orthorhombic strontium orthostannate (Cmce), missing O atom, on the 8f position with (x, y, z) = (0, 0.16, 0.05)
functional: HSE06
remark: further charges may be stable
E(0/2+) - E_VBM: 3.06 eV
E_CBM - E(0/2+): 1.54 eV

cubic ZnBe3Se4 (zinc beryllium selenide) (P-43m), missing Se atom
functional: r²SCAN with HSE06 band edges
remark: further charges may be stable
E(0/2+) - E_VBM: 1.44 eV
E_CBM - E(0/2+): 2.12 eV
E(−/0) - E_VBM: 2.81 eV
E_CBM - E(−/0): 0.75 eV
E(2−/−) - E_VBM: 3.19 eV
E_CBM - E(2−/−): 0.36 eV